DFT results

When HoNi4As2 (P42/mnm) is calculated with r2SCAN, the absolute value of the nuclear quadrupole coupling constant of arsenic is 50.5 MHz and the highest pure quadrupole resonance frequency of arsenic is 27.4 MHz.
When hexagonal Ni$_{2}$Pt$_{3}$Ga$_{3}$ (P6$_{3}$/mcm) is calculated with r2SCAN, the absolute value of the nuclear quadrupole coupling constant of gallium is 28.6 MHz and the highest pure quadrupole resonance frequency of gallium is 14.3 MHz.
We ran r2SCAN on hexagonal Ti$_{4}$NiInN$_{2}$ (P$\bar{6}$m2) and found that its absolute value of the nuclear quadrupole coupling constant of indium is 382 MHz, its highest pure quadrupole resonance frequency of indium is 63.7 MHz and its electric field gradient V$_{zz}$ at N is 0.01 ×10²¹ V/m².
We ran r2SCAN+rVV10 on KAu2SbS4 (I222) and found that its absolute value of the nuclear quadrupole coupling constant of antimony is 17.0 MHz, its highest pure quadrupole resonance frequency of antimony is 4.64 MHz, its electric field gradient V$_{zz}$ at S is 16.9 ×10²¹ V/m², its asymmetry parameter of the electric field gradient at S is 0.92, its absolute value of the nuclear quadrupole coupling constant of sulfur is 28.3 MHz and its highest pure quadrupole resonance frequency of sulfur is 16.0 MHz.
We ran r2SCAN+U+rVV10 on Bi2MnCl8 (C2/m) and found that its absolute value of the nuclear quadrupole coupling constant of manganese is 16.2 MHz and its highest pure quadrupole resonance frequency of manganese is 4.81 MHz.
We ran r2SCAN on Hf3Ti2In3 (P63/mcm) and found that its absolute value of the nuclear quadrupole coupling constant of titanium is 18.0 MHz, its highest pure quadrupole resonance frequency of titanium is 3.85 MHz, its electric field gradient V$_{zz}$ at In is 10.6 ×10²¹ V/m², its asymmetry parameter of the electric field gradient at In is 0.20, its absolute value of the nuclear quadrupole coupling constant of indium is 198 MHz and its highest pure quadrupole resonance frequency of indium is 33.0 MHz.
When monoclinic C$_{13}$H$_{8}$ClCuN$_{5}$O (P2$_{1}$/m) is calculated with r2SCAN+rVV10, the absolute value of the nuclear quadrupole coupling constant of oxygen is 9.69 MHz, the highest pure quadrupole resonance frequency of oxygen is 2.90 MHz, the electric field gradient V$_{zz}$ at Cl is 9.90 ×10²¹ V/m², the asymmetry parameter of the electric field gradient at Cl is 0.58, the absolute value of the nuclear quadrupole coupling constant of chlorine is 19.6 MHz and the highest pure quadrupole resonance frequency of chlorine is 10.3 MHz.
When TlSrLaCl6 (P-31c) is calculated with r2SCAN+rVV10, the absolute value of the nuclear quadrupole coupling constant of chlorine is 5.68 MHz and the highest pure quadrupole resonance frequency of chlorine is 2.93 MHz.
We ran r2SCAN+rVV10 on tetragonal KGdSe$_{4}$ (P4/nbm) and found that its absolute value of the nuclear quadrupole coupling constant of gadolinium is 87.4 MHz, its highest pure quadrupole resonance frequency of gadolinium is 43.7 MHz, its electric field gradient V$_{zz}$ at Se is 54.6 ×10²¹ V/m² and its asymmetry parameter of the electric field gradient at Se is 0.10.
When cubic BiCoSe (P2$_{1}$3) is calculated with r2SCAN, the absolute value of the nuclear quadrupole coupling constant of cobalt is 25.5 MHz, the highest pure quadrupole resonance frequency of cobalt is 5.46 MHz, the electric field gradient V$_{zz}$ at Se is 3.06 ×10²¹ V/m² and the asymmetry parameter of the electric field gradient at Se is 0.00.
We ran r2SCAN on monoclinic Ta$_{2}$Mo$_{2}$C$_{3}$ (C2/m) and found that its absolute value of the nuclear quadrupole coupling constant of molybdenum is 1.72 MHz and its highest pure quadrupole resonance frequency of molybdenum is 0.497 MHz.
When cubic K$_{2}$PuHfO$_{6}$ (Fm$\bar{3}$m) is calculated with r2SCAN+U, the absolute value of the nuclear quadrupole coupling constant of hafnium is 40.5 MHz, the highest pure quadrupole resonance frequency of hafnium is 8.68 MHz, the electric field gradient V$_{zz}$ at O is 4.13 ×10²¹ V/m², the asymmetry parameter of the electric field gradient at O is 0.44, the absolute value of the nuclear quadrupole coupling constant of oxygen is 2.56 MHz and the highest pure quadrupole resonance frequency of oxygen is 0.740 MHz.
When hexagonal TiNbCAs (P6$_{3}$mc) is calculated with r2SCAN, the absolute value of the nuclear quadrupole coupling constant of arsenic is 47.0 MHz and the highest pure quadrupole resonance frequency of arsenic is 23.5 MHz.
When hexagonal ZrCuZn (P$\bar{6}$2m) is calculated with r2SCAN, the absolute value of the nuclear quadrupole coupling constant of zinc is 7.15 MHz and the highest pure quadrupole resonance frequency of zinc is 2.15 MHz.
When monoclinic ZrTaC (C2/m) is calculated with r2SCAN, the absolute value of the nuclear quadrupole coupling constant of tantalum is 587 MHz, the highest pure quadrupole resonance frequency of tantalum is 121 MHz, the electric field gradient V$_{zz}$ at C is 0.09 ×10²¹ V/m² and the asymmetry parameter of the electric field gradient at C is 0.97.
When orthorhombic GdReB$_{4}$ (Pbam) is calculated with r2SCAN, the absolute value of the nuclear quadrupole coupling constant of rhenium is 417 MHz and the highest pure quadrupole resonance frequency of rhenium is 122 MHz.
When hexagonal LaPdAs (P6$_{3}$/mmc) is calculated with r2SCAN, the absolute value of the nuclear quadrupole coupling constant of arsenic is 62.7 MHz and the highest pure quadrupole resonance frequency of arsenic is 31.3 MHz.
We ran r2SCAN+rVV10 on Cs2SbBr5 (I4mm) and found that its absolute value of the nuclear quadrupole coupling constant of antimony is 184 MHz and its highest pure quadrupole resonance frequency of antimony is 55.1 MHz.
When SrPdGa (P-6m2) is calculated with r2SCAN, the absolute value of the nuclear quadrupole coupling constant of palladium is 85.8 MHz, the highest pure quadrupole resonance frequency of palladium is 25.7 MHz, the electric field gradient V$_{zz}$ at Ga is 8.96 ×10²¹ V/m², the asymmetry parameter of the electric field gradient at Ga is 0.00, the absolute value of the nuclear quadrupole coupling constant of gallium is 37.1 MHz and the highest pure quadrupole resonance frequency of gallium is 18.5 MHz.
We ran r2SCAN on tetragonal Co$_{2}$PdPtGe$_{2}$ (P4mm) and found that its absolute value of the nuclear quadrupole coupling constant of palladium is 73.9 MHz and its highest pure quadrupole resonance frequency of palladium is 22.2 MHz.
When HoBi2O4Br (P4/mmm) is calculated with r2SCAN, the absolute value of the nuclear quadrupole coupling constant of oxygen is 3.95 MHz, the highest pure quadrupole resonance frequency of oxygen is 1.06 MHz, the electric field gradient V$_{zz}$ at Br is 4.50 ×10²¹ V/m², the asymmetry parameter of the electric field gradient at Br is 0.00, the absolute value of the nuclear quadrupole coupling constant of bromine is 33.6 MHz and the highest pure quadrupole resonance frequency of bromine is 16.8 MHz.
When orthorhombic HfZrCoCu (Amm2) is calculated with r2SCAN, the absolute value of the nuclear quadrupole coupling constant of zirconium is 18.5 MHz, the highest pure quadrupole resonance frequency of zirconium is 5.37 MHz, the electric field gradient V$_{zz}$ at Co is 4.87 ×10²¹ V/m², the asymmetry parameter of the electric field gradient at Co is 0.13, the absolute value of the nuclear quadrupole coupling constant of cobalt is 49.4 MHz and the highest pure quadrupole resonance frequency of cobalt is 10.6 MHz.
We ran r2SCAN on K2TcN3 (Cmcm) and found that its absolute value of the nuclear quadrupole coupling constant of technetium is 12.4 MHz and its highest pure quadrupole resonance frequency of technetium is 1.93 MHz.
When V2Co2Rh (P4/mbm) is calculated with r2SCAN, the absolute value of the nuclear quadrupole coupling constant of cobalt is 48.5 MHz, the highest pure quadrupole resonance frequency of cobalt is 9.80 MHz, the electric field gradient V$_{zz}$ at Rh is 2.09 ×10²¹ V/m² and the asymmetry parameter of the electric field gradient at Rh is 0.00.
We ran r2SCAN+rVV10 on monoclinic Ba$_{4}$AuBi$_{2}$As$_{2}$ (C2/m) and found that its absolute value of the nuclear quadrupole coupling constant of bismuth is 858 MHz, its highest pure quadrupole resonance frequency of bismuth is 132 MHz, its electric field gradient V$_{zz}$ at As is 12.4 ×10²¹ V/m², its asymmetry parameter of the electric field gradient at As is 0.15, its absolute value of the nuclear quadrupole coupling constant of arsenic is 93.0 MHz and its highest pure quadrupole resonance frequency of arsenic is 46.7 MHz.
We ran r2SCAN on MnPt9In2 (P4/mmm) and found that its absolute value of the nuclear quadrupole coupling constant of indium is 11.0 MHz and its highest pure quadrupole resonance frequency of indium is 1.83 MHz.
We ran r2SCAN on orthorhombic ZrAu$_{4}$In (Cmmm) and found that its absolute value of the nuclear quadrupole coupling constant of indium is 42.1 MHz and its highest pure quadrupole resonance frequency of indium is 6.54 MHz.
When LaTiGe (I4/mmm) is calculated with r2SCAN, the absolute value of the nuclear quadrupole coupling constant of titanium is 5.44 MHz, the highest pure quadrupole resonance frequency of titanium is 1.15 MHz, the electric field gradient V$_{zz}$ at Ge is 0.66 ×10²¹ V/m², the asymmetry parameter of the electric field gradient at Ge is 0.00, the absolute value of the nuclear quadrupole coupling constant of germanium is 3.13 MHz and the highest pure quadrupole resonance frequency of germanium is 0.522 MHz.
We ran r2SCAN on TiNiGa (P-6m2) and found that its absolute value of the nuclear quadrupole coupling constant of nickel is 20.9 MHz, its highest pure quadrupole resonance frequency of nickel is 10.5 MHz, its electric field gradient V$_{zz}$ at Ga is 11.9 ×10²¹ V/m², its asymmetry parameter of the electric field gradient at Ga is 0.00, its absolute value of the nuclear quadrupole coupling constant of gallium is 49.3 MHz and its highest pure quadrupole resonance frequency of gallium is 24.6 MHz.
We ran r2SCAN on Y8CoGa2 (C2/m) and found that its absolute value of the nuclear quadrupole coupling constant of gallium is 12.0 MHz and its highest pure quadrupole resonance frequency of gallium is 6.15 MHz.
When tetragonal Ta$_{2}$MnFe$_{5}$B$_{2}$ (P4/mbm) is calculated with r2SCAN, the absolute value of the nuclear quadrupole coupling constant of boron is 0.308 MHz and the highest pure quadrupole resonance frequency of boron is 0.155 MHz.
When hexagonal TiTaGeC (P6$_{3}$mc) is calculated with r2SCAN, the absolute value of the nuclear quadrupole coupling constant of tantalum is 216 MHz, the highest pure quadrupole resonance frequency of tantalum is 46.3 MHz, the electric field gradient V$_{zz}$ at Ge is -17.5 ×10²¹ V/m², the asymmetry parameter of the electric field gradient at Ge is 0.00, the absolute value of the nuclear quadrupole coupling constant of germanium is 82.8 MHz and the highest pure quadrupole resonance frequency of germanium is 13.8 MHz.